First-principles data

K4FeCrO8 (Cm) was studied in r2SCAN+U (remark: the magnetic order is undecided), where its total magnetic moment equals 0.00 μB per formula unit. Within r²SCAN, trigonal MnNi2Pd3 (No. 164) is found to have a total magnetic moment of 6.60 μB per formula unit. Within r²SCAN, orthorhombic Sr3Mg2O5 (No. 71) is found to have a total magnetic moment of 0.00 μB per formula unit. trigonal vanadium diiodide (No. 164) was studied in PBE+D3(BJ) (remark: other calculations of this phase find no net moment), where its total magnetic moment equals 3.0 μB per formula unit. Y2VMoO6 (R3) was studied in r2SCAN+U, where its total magnetic moment equals 0.00 μB per formula unit. Within SCAN+rVV10, orthorhombic Ta2Mn3Al (No. 65) (remark: another spin order may be lower) is found to have a total magnetic moment of 1.85 μB per formula unit. hexagonal TiPo (No. 194) was studied in r²SCAN, where its total magnetic moment equals 0.00 μB per formula unit. tetragonal Sc2FeIr (No. 123) was studied in r²SCAN (remark: another spin order may be lower), where its total magnetic moment equals 1.61 μB per formula unit. PtCo5Ni4 (P3m1) was studied in r²SCAN (remark: another spin order may be lower), where its total magnetic moment equals 12.46 μB per formula unit. orthorhombic sodium tetrabromogallate (No. 62) was studied in r2SCAN+rVV10, where its total magnetic moment equals 0.00 μB per formula unit. half-Heusler lithium zinc phosphide was studied in HSE, where its total magnetic moment equals 0.00 μB per formula unit. Within r²SCAN, trigonal Li3Cu2Al (No. 164) is found to have a total magnetic moment of 0.00 μB per formula unit. Within r2SCAN+rVV10, monoclinic K19BaO(CN2)8F3 (No. 8) is found to have a total magnetic moment of 0.00 μB per formula unit. orthorhombic InFeO2 (No. 70) was studied in PBE+U, where its total magnetic moment equals 0.00 μB per formula unit. V9S8 (P1) was studied in r²SCAN, where its total magnetic moment equals 0.00 μB per formula unit. orthorhombic YNiSi (No. 62) was studied in r²SCAN, where its total magnetic moment equals 0.00 μB per formula unit. monoclinic BaMgTe2 (No. 10) was studied in HSEsol, where its total magnetic moment equals 0.00 μB per formula unit. Within r²SCAN, SrSc2F8 (C2/m) is found to have a total magnetic moment of 0.00 μB per formula unit. hexagonal GdGa2 (No. 191) was studied in r²SCAN (remark: other calculations of this phase find no net moment), where its total magnetic moment equals 7.28 μB per formula unit. Within GGA-PBE, tetragonal Dy2O2BrCl (No. 129) (remark: 4f moments left out) is found to have a total magnetic moment of 0.00 μB per formula unit. rhombohedral LaBiMgGeO6 (No. 146) was studied in r2SCAN+U, where its total magnetic moment equals 0.00 μB per formula unit. Within r²SCAN, monoclinic Sr6Si2NH (No. 12) is found to have a total magnetic moment of 0.00 μB per formula unit. Within r²SCAN, tetragonal LiCaYF6 (No. 88) is found to have a total magnetic moment of 0.00 μB per formula unit. cubic Mg3VS4 (No. 221) was studied in r²SCAN, where its total magnetic moment equals 0.00 μB per formula unit. Within optB86b-vdW, rhombohedral Ge3As2Te6 (No. 166) is found to have a total magnetic moment of 0.00 μB per formula unit. orthorhombic CsLiBrCl (No. 63) was studied in r2SCAN+rVV10, where its total magnetic moment equals 0.00 μB per formula unit. Within r²SCAN, trigonal Li2CaO2 (No. 164) is found to have a total magnetic moment of 0.00 μB per formula unit. Within DFT-LDA, cubic YMnNi4 (No. 216) is found to have a total magnetic moment of 5.33 μB per formula unit. Within r2SCAN+U, orthorhombic Li2CrMoO4 (No. 74) is found to have a total magnetic moment of 0.00 μB per formula unit. Within r²SCAN, orthorhombic CaPb2F6 (No. 71) is found to have a total magnetic moment of 0.00 μB per formula unit. trigonal LaGeSbO6 (No. 149) was studied in HSE, where its total magnetic moment equals 0.00 μB per formula unit. orthorhombic LiV6O15F (No. 38) was studied in PBE+U, where its total magnetic moment equals 0.00 μB per formula unit.